Compound; Space group; System; Method; Remark; Result
β-Ga₂O₃; -; titanium–vacancy pair moving on the gallium sublattice, q=-2; DFT-HSE06; "r2SCAN's value in the smaller cell, where this and the later corrections are taken, differs from the larger cell's by 0.23 eV; this method missed its lab check"; migration energy along the [0 1 0] direction 2.56 eV
ZrNb2Ga2; P4/mbm; -; DFT-r2SCAN; -; "volume-normalized absorption cross section of a small nanosphere in water (400–700 nm) 13 μm²/μm³; volume-normalized absorption cross section of a small nanosphere in water (700–1350 nm) 6.1 μm²/μm³"